First-principles data

r2SCAN meta-GGA predicts that ZrOs₂ (space group Fd3̄m) (treated as non-magnetic) has a ρ_calc of 15.57 g cm⁻³, an atomisation energy per atom of 7.68 eV atom⁻¹ and a DOS(E_F) of 0.937 per eV per atom. r²SCAN+rVV10 predicts that LaTiI₆ (space group R3) has a ρ_calc of 4.79 g cm⁻³, an energy relative to competing phases of 60 meV per atom and an atomisation energy per atom of 3.54 eV atom⁻¹. r2SCAN meta-GGA predicts that Sc4Hf3Os5 (space group P4/mmm) has a ρ_calc of 12.75 g cm⁻³, an energy relative to competing phases of 102 meV per atom, an atomisation energy per atom of 6.83 eV atom⁻¹ and a DOS(E_F) of 0.36 per eV per atom. r²SCAN+rVV10 gives NaBeF3 (space group Pnma) a ρ_calc of 2.51 g cm⁻³, an energy relative to competing phases of 48 meV per atom and an atomisation energy per atom of 4.84 eV atom⁻¹. r²SCAN+rVV10 predicts that BiCuSe₂ (space group R3̄m) has a ρ_calc of 8.10 g cm⁻³, an energy relative to competing phases of 102 meV per atom and an atomisation energy per atom of 3.25 eV atom⁻¹. r2SCAN meta-GGA gives RbCuF₄ (space group Pmmn) a ρ_calc of 4.34 g cm⁻³, an energy relative to competing phases of -21 meV per atom and an atomisation energy per atom of 3.56 eV atom⁻¹. Experimentally, CuFeO2 (R-3m) has a density of 5.41 g/cm³ (delafossite). r²SCAN+U gives delafossite CuFeO₂ (space group R3̄m) a ρ_calc of 5.50 g cm⁻³ and an energy relative to competing phases of 9 meV per atom. In the lab, AlWO4 (C2/m) shows a density of 7.69 g/cm³ (single crystal). r2SCAN meta-GGA gives AlWO₄ (space group C2/m) a ρ_calc of 7.69 g cm⁻³, an energy relative to competing phases of -16 meV per atom and an atomisation energy per atom of 6.53 eV atom⁻¹. r²SCAN+U predicts that La₂Ni₂O₅ (space group P4/mmm) has a ρ_calc of 7.05 g cm⁻³ and an energy relative to competing phases of 132 meV per atom. As measured, CuScO2 (P63/mmc) has a = 3.223, c = 11.413 Å (delafossite, 2H). DFT (PBEsol) gives 2H-CuScO₂ (space group P6₃/mmc) a ρ_calc of 4.627 g cm⁻³, a mean NN distance of 1.890 Å, a cell parameter a of 3.207 Å, a c lattice constant of 11.32 Å and a mean Sc-site bond distance (CN = 6) of 2.111 Å. r2SCAN meta-GGA predicts that Rh₃Pd₃In₂Si (space group P6̄2m) has a ρ_calc of 10.58 g cm⁻³, an atomisation energy per atom of 4.72 eV atom⁻¹ and a DOS(E_F) of 0.45 per eV per atom. r2SCAN meta-GGA predicts that CuScS₂ (space group P3m1) has a ρ_calc of 3.96 g cm⁻³ and an atomisation energy per atom of 4.95 eV atom⁻¹. r²SCAN+rVV10 gives TeOF₂ (space group P2₁) a ρ_calc of 5.16 g cm⁻³, an energy relative to competing phases of -6 meV per atom and an atomisation energy per atom of 3.65 eV atom⁻¹. r2SCAN meta-GGA gives FeCr3S6 (space group R3) a ρ_calc of 3.63 g cm⁻³ and an atomisation energy per atom of 4.18 eV atom⁻¹. r2SCAN meta-GGA predicts that Li₃Ag₂F₁₀ (space group Cmm2) has a ρ_calc of 3.58 g cm⁻³, an energy relative to competing phases of 73 meV per atom and an atomisation energy per atom of 3.15 eV atom⁻¹. Experiment gives Pd2As (palladoarsenide, P2/m) a density of 10.42 g/cm³ (calculated from X-ray cell). r2SCAN meta-GGA predicts that Pd2As (space group Cmc21) has a ρ_calc of 10.18 g cm⁻³, an energy relative to competing phases of 1 meV per atom, an atomisation energy per atom of 4.06 eV atom⁻¹ and a DOS(E_F) of 0.28 per eV per atom.